Simulation summary

According to r2SCAN meta-GGA, tetragonal BeCN$_{2}$ in I$\bar{4}$m2 (at 600 K) has a cubic anharmonic force as a percentage of the harmonic force at classical thermal displacements of 19, a four-phonon scattering as a percentage of all scattering of heat-carrying phonons of 24 and a coherences' conductivity κ$_{C}$ as a percentage of total lattice thermal conductivity of 2.
At the r2SCAN+rVV10 level, Y6NiBi2 in P-62m shows a bulk modulus K of 62 GPa.
At the r2SCAN+SOC level, AgCuGa2O4 in P-6m2 (remark: The undoped crystal's own electrons and holes change the coefficient by 10 μV/K or more up to 10¹⁹ per cm³ at 600 K and up to 10²⁰ at 900 K, and the second set's often at heavier doping and lower temperature too. Those values, of which some even have their sign reversed, hang on the gap, and on giving electrons and holes the same relaxation time. r2SCAN usually makes a gap too narrow. HSE06 gives these bands a gap of 1.64 eV) shows an undoped conductivity σ divided by scattering time τ at 600 K of 0.041 ×10¹⁸ per Ω m s and an undoped conductivity σ divided by scattering time τ at 900 K of 0.44 ×10¹⁸ per Ω m s.
At the r2SCAN meta-GGA level, ordered Hf$_{0.5}$Zr$_{0.5}$O$_{2}$ in P2$_{1}$/c shows an E$_{form}$ of -3.7 eV/atom.
At the DSH level, magnesium aluminate spinel in Fd$\bar{3}$m (+1.5% uniaxial strain along [111]) shows a calculated min. direct gap of 8.875 eV and a 50th-percentile optical transition energy of 16.75 eV.
At the SevenNet-l3i5 (machine-learned potential) level, Mg2HgN2 in C2/m (remark: without LO-TO splitting) shows a highest-frequency Γ mode without LO–TO splitting of 616 cm^-1.
According to r2SCAN meta-GGA, monoclinic hafnium titanium aluminum carbide Hf$_{2}$Ti$_{4}$Al$_{3}$C$_{3}$ in C2/c has a G-modulus of 112 GPa, an E of 266 GPa, a Poisson's ratio of 0.19, a mass density of 6.35 g/cm^3, an inverse volume compressibility of 140 GPa and an A^U of 0.13.
At the r2SCAN meta-GGA level, Zr$_\text{La}$ (20-fold site) in rhombohedral La$_{3}$Pt$_{8}$Ni intermetallic in R$\bar{3}$m (1 in 12) shows a cell parameter a of 5.434 angstrom, a cell length c of 26.40 angstrom, an average nearest-neighbor distance at the 20-coordinate dopant site of 3.391 angstrom and a relative change in volume per atom of -0.633 %.